Antisite Mg on the Ga sublattice in inverse spinel magnesium gallate (Imma) (Wyck. 4a, frac. coords. 0 0 0, most defect-favoring growth limit) was studied in r²SCAN with HSE06 band edges (remark: further charges may be stable), where its formation energy (charge 0, Fermi level at VBM) equals 1.39 eV and its formation energy (charge -1, Fermi level at VBM) equals 2.78 eV.
Within r²SCAN with HSE06 band edges, a missing Sc atom in half-Heusler PtSbSc (growth conditions most conducive to defect formation) (remark: further charges may be stable) is found to have a formation energy (charge -2, Fermi level at VBM) of 1.57 eV and a formation energy (charge -3, Fermi level at VBM) of 1.63 eV.